Simulation summary

MACE-MPA-0 (machine-learned potential) gives Ta₂Lu₃Y₃O₁₄ [C2] a unit cell volume of 584.6 Å³ and a number of formula units Z of 2.
DFT-PBEsol predicts that AlGa₂MgLa [I4̄m2] has a unit cell volume of 209.0 Å³ and a number of atoms in the cell of 10.